{"formula": "tetragonal Ti2CaSrO6", "sg": "P4/mmm, #123", "xc": "PET-OMat-S (machine-learned potential)", "cell volume V [Å³]": 120.1, "number of formula units Z": 1}
{"formula": "CsCl-type AuTi", "xc": "SevenNet-0 (machine-learned potential)", "volume of the conventional unit cell [Å³]": 35.16, "number of formula units Z": 1}
{"formula": "cubic CdMn", "sg": "Pm-3m, #221", "xc": "PBE", "unit cell volume [Å³]": 35.48, "number of atoms in the cell": 2}
{"formula": "trigonal SnEuN2", "sg": "P3m1, #156", "xc": "PBEsol", "unit cell volume [Å³]": 70.34, "number of formula units Z": 1}
{"formula": "rhombohedral Al3IrTi2", "sg": "R-3m, #166", "xc": "SevenNet-0 (machine-learned potential)", "unit cell volume (hexagonal axes) [Å³]": 281.3, "number of atoms in the cell": 18}
{"formula": "tetragonal Ni2MgP2", "sg": "I4/mmm, #139", "xc": "optPBE-vdW", "conventional cell volume (10 atoms) [Å³]": 136.5, "volume per atom [Å³]": 13.65}
{"formula": "orthorhombic Ba3P2", "sg": "Pnma, #62", "xc": "r²SCAN+rVV10", "conventional cell volume (20 atoms) [Å³]": 696.0, "volume per atom [Å³]": 34.80}
{"formula": "rhombohedral Hf2Mg3", "sg": "R-3m, #166", "xc": "HSE06", "cell volume V (hexagonal axes, Z = 3) [Å³]": 345.1}
{"formula": "orthorhombic Ga3AlP3As", "sg": "Amm2, #38", "xc": "PBEsol", "volume of the conventional unit cell [Å³]": 332.8, "number of formula units Z": 2, "volume per atom [Å³]": 20.80}
{"formula": "cubic ordered Cd0.75Zn0.25Se", "sg": "P-43m, #215", "xc": "PBEsol", "unit-cell volume [Å³]": 215.6, "number of atoms in the cell": 8}
{"formula": "rhombohedral CdSiBr6", "sg": "R-3, #148", "xc": "AM05", "volume of the unit cell (hexagonal axes) [Å³]": 659.2, "number of atoms in the cell": 24}
{"formula": "triclinic Al3Ba2O6F", "sg": "P-1, #2", "xc": "r2SCAN", "unit cell volume (48 atoms) [Å³]": 732.5}
{"formula": "Hg2ZnSe2Te", "sg": "I-4m2", "xc": "PBEsol", "volume of the conventional unit cell (12 atoms) [Å³]": 338.9, "volume per atom [Å³]": 28.24}
{"formula": "Ba3SiO", "sg": "Imma", "xc": "PBEsol", "unit cell volume (20 atoms) [Å³]": 590.5}
{"formula": "CaLa2Se4", "sg": "I-42d", "xc": "r²SCAN+rVV10", "volume of the unit cell (28 atoms) [Å³]": 733.3, "volume per atom [Å³]": 26.19}
{"formula": "monoclinic ordered Cd2Sn0.5Ge0.5O4", "sg": "C2/m, #12", "xc": "r²SCAN+D3(BJ)", "conventional cell volume [Å³]": 369.5, "number of atoms in the cell": 28}